DFT results

Bi2SnO6 (P-1)
functional: DFT (r2SCAN)
theoretical density: 8.59 g/cm³
decomposition energy ΔEd (compound minus competing phases): 33 meV/atom
atomization energy per atom: 4.10 eV atom⁻¹

SrTeSe3 (Pnma)
functional: DFT (r2SCAN)
band gap Eg neglecting spin-orbit coupling (r2SCAN): 0.18 eV

AuNi5Te8 (I-4m2), neutral Ni vacancy (6-fold site), 28-atom cell, from the pure elements
functional: hybrid DFT (HSE06)
remark: doubtful: it includes the strain energy of another functional's geometry
formation energy E_f: 1.68 eV

CaLaPt2Ga2 (P-3m1)
functional: DFT (r2SCAN)
imaginary part of the interband dielectric function at 3 eV: 9.3
imaginary part of the interband dielectric function at 5 eV: 5.7

Sc2ZrZn3 (P-3m1)
functional: DFT (r2SCAN)
shear modulus: 47.4 GPa
elastic modulus: 121 GPa
Poisson's ratio: 0.28
theoretical density: 5.67 g/cm³
bulk modulus of elasticity: 90.6 GPa
universal anisotropy index A^U: 2.3

1T-TiTe2
functional: r2SCAN+rVV10
minimum Ti–Te interatomic distance: 2.77 Å

Ag2SiTe3 (Cmc2_1), temperature: 600, bands: hse06, carriers: holes, doping: 19
functional: strained cells' stresses (r2SCAN+rVV10)
longitudinal elastic constant supplied to AMSET: 67 GPa

As2S3 (Pmn21)
functional: r2SCAN+rVV10
shear modulus: 8 GPa
elastic modulus: 20 GPa
experiment: As2S3 (amorphous): shear modulus 6.24 GPa (glass, listed for glass transition range), Young's modulus 15.861 GPa